At the PBEsol+SOC level, Ta₂MnFeRu₄ (space group I4/mmm) (remark: another spin order may be lower) shows a total magnetic moment of 7.60 μB/formula unit.

According to r2SCAN+rVV10, RuVO₂F₆ (space group Amm2) has a total magnetic moment of 0.00 μB per formula unit.

At the r2SCAN+rVV10 level, FeSe2 (space group P21/c) shows a net magnetic moment of 0.00 μB per formula unit.

At the optB86b-vdW level, SnGeTe2 (space group Pmn21) shows a total magnetic moment of 0.00 μB/formula unit.

At the LAK level, Y3MnO (space group P4/mbm) (remark: another spin order may be lower) shows a magnetic moment per formula unit of 3.66 μB.

According to r²SCAN, Y₂Ge₅ (space group Pmmn) has a magnetic moment of 0.00 μB/formula unit.

At the r²SCAN level, Y2SnSe (space group I41/amd) shows a net magnetic moment of 0.00 μB per formula unit.

According to r²SCAN, NaBiTc₂O₆ (space group R3) has a total spin moment per formula unit of 0.00 μB.

At the r2SCAN+rVV10 level, AgCuSe (space group Cmcm) shows a total spin moment of 0.00 μB per formula unit.

At the r²SCAN level, Sn₁₁GeSe₂₄ (space group P-3m1) shows a magnetic moment per formula unit of 0.00 μB.

At the HSE06 level, GdNiO₂ (space group R-3m) (remark: another spin order may be lower) shows a magnetic moment per formula unit of 6.0 μB.

According to HSE06, NiPd₃ (space group Cmmm) (remark: another spin order may be lower) has a net moment m per formula unit of 2.19 Bohr magnetons.

According to LDA, ReGe₂ (space group C2/m) has a total magnetic moment of 0.00 μB/formula unit.

According to r2SCAN+rVV10, MgHgTe2 (space group R3m) has a net moment of 0.00 μB/formula unit.

At the HSE06+D3 level, CoHfS₃ (space group P2₁/m) (remark: the magnetic order is undecided) shows a net moment per formula unit of 0.00 μB.

According to r2SCAN+D4, HfNI (space group P2₁/m) has a total magnetic moment per formula unit of 0.00 μB.

According to HSE06, Gd₃ScN (space group Pm-3m) (remark: another spin order may be lower) has a total magnetic moment of 24.34 μB per formula unit.

According to r²SCAN, PtTa₂O₇ (space group C2/c) has a magnetic moment of 0.00 μB per formula unit.

According to r²SCAN, Mn₂GaN₄ (space group Fd-3m) has a net moment of 5.00 μB/formula unit.

According to r²SCAN, KIr₂P₂ (space group I4/mmm) has a total magnetic moment per formula unit of 0.00 μB.

At the r²SCAN level, Ti₃C₂H (space group P-3m1) (remark: the magnetic order is undecided) shows a net moment per formula unit of 0.00 μB.

At the HSE06+D3 level, BaGeOTeS (space group P2₁2₁2₁) shows a magnetic moment per formula unit of 0.00 μB.

At the r²SCAN level, Rb2Zn5As4 (space group Cmcm) shows a magnetic moment of 0.00 μB/formula unit.

According to r2SCAN+rVV10, MgB₇ (space group Imma) has a total magnetic moment per formula unit of 0.00 μB.

According to r²SCAN, K2Ra2BaO4 (space group C2/m) has a magnetic moment per formula unit of 0.00 μB.

According to r2SCAN+rVV10, Ta8SnBi (space group P4mm) has a net moment of 0.00 μB/formula unit.

At the LDA level, BaMnSb (space group P4/nmm) (remark: not the ground state) shows a magnetic moment per formula unit of 3.66 μB.

According to r²SCAN, Na3CaZnFe3O8 (space group P-4) (remark: the magnetic order is undecided) has a magnetic moment per formula unit of 5.00 μB.

According to PBEsol, Cs₂ReCl₆ (space group Fm-3m) (remark: other calculations of this phase find no net moment) has a total spin moment per formula unit of 3.00 μB.

According to HSEsol, Ba5Hf4S13 (space group I4/mmm) has a magnetic moment per formula unit of 0.00 μB.

According to BEEF-vdW, Co₆Pd₂FeNi (space group Amm2) (remark: another spin order may be lower) has a magnetic moment per formula unit of 13.87 μB.

According to HSE06, Zn₂SiO₄ (space group Fd-3m) has a net moment m per formula unit of 0.00 Bohr magnetons.